DFT results

## RhSrSi (space group #129), at the lattice parameters of SrCoSi
BEEF-vdW results
density of electronic states g(E) within roughly 0.2 eV on either side of the Fermi level: 0.485 states/eV per atom

## CsCl-type RuV
DFT-LDA results
density of electronic states g(E) within roughly 0.2 eV on either side of the Fermi level: 1.556 states/eV per atom
⟨v$_F$⟩: 3.157 10⁵ m/s

## NiFe$_5$Hf$_6$ (001) surface (space group #71), 13.2 Å thick
r2SCAN meta-GGA results
density of electronic states g(E) within roughly 0.2 eV on either side of the Fermi level: 0.768 states/eV per atom

## TiRh (space group P4/mmm), -1% biaxial strain in the (001) plane
r2SCAN-L results
density of electronic states g(E) within roughly 0.2 eV on either side of the Fermi level: 1.231 states/eV per atom
⟨v$_F$⟩: 3.553 10⁵ m/s
strain energy per atom: 1.622 meV per atom
average in-plane stress (tensile positive): -2.279 GPa

## Sn$_2$ZnLu, slab model of the (100) surface, roughly 8 angstroms thick
GGA-PBEsol results
remark: doubtful
density of electronic states g(E) within roughly 0.2 eV on either side of the Fermi level: 0.621 states/eV per atom

## Nb$_2$PdSe$_6$ (space group #12), ε$_{biax}$ = -1.5% in the (100) plane
LDA (VWN) results
density of electronic states g(E) within roughly 0.2 eV on either side of the Fermi level: 0.230 states/eV per atom

## AlAgTe$_2$ (space group #166)
HSE12s results
density of electronic states g(E) within roughly 0.2 eV on either side of the Fermi level: 0.225 states/eV per atom
⟨v$_F$⟩: 5.166 10⁵ m/s

## TaGeAs (space group #129)
SCAN results
density of electronic states g(E) within roughly 0.2 eV on either side of the Fermi level: 0.250 states/eV per atom

## Cu5S4Te (space group I-4)
DFT-LDA results
density of electronic states g(E) within roughly 0.2 eV on either side of the Fermi level: 0.733 states/eV per atom

## PtRh$_2$Mo$_3$ (space group #187), at the lattice parameters of Mo$_3$Rh$_2$Ni
PBEsol+SOC results
density of electronic states g(E) within roughly 0.2 eV on either side of the Fermi level: 0.808 states/eV per atom

## Zr$_3$S$_4$Te$_2$ (space group #12)
optB88-vdW results
density of electronic states g(E) within roughly 0.2 eV on either side of the Fermi level: 0.177 states/eV per atom

## PdCuGa2 (space group Fm-3m)
sX-LDA results
density of electronic states g(E) within roughly 0.2 eV on either side of the Fermi level: 0.177 states/eV per atom
⟨v$_F$⟩: 14.33 10⁵ m/s

## AlFeRu$_2$ (space group #225)
PBEsol+SOC results
remark: not the ground state
density of electronic states g(E) within roughly 0.2 eV on either side of the Fermi level: 0.705 states/eV per atom
largest local magnetic moment (spin contribution): 2.603 Bohr magnetons
magnitude of the largest atomic orbital magnetic moment: 0.076 Bohr magnetons

## Sc$_5$SbSe$_5$ (100) surface (space group #12), 5.8 Å thick
DFT-LDA results
density of electronic states g(E) within roughly 0.2 eV on either side of the Fermi level: 0.434 states/eV per atom

## GaCu$_2$PdSc$_4$ (space group #166), (11-20) biaxial strain, ε$_∥$ = +1%, ε$_⊥$ = 0
GGA-PBEsol results
density of electronic states g(E) within roughly 0.2 eV on either side of the Fermi level: 0.753 states/eV per atom
strain energy per atom: 2.227 meV per atom
average in-plane stress (tensile positive): 2.231 GPa

## AlCuRh$_2$ (space group #225)
r2SCAN meta-GGA results
density of electronic states g(E) within roughly 0.2 eV on either side of the Fermi level: 0.903 states/eV per atom
⟨v$_F$⟩: 3.824 10⁵ m/s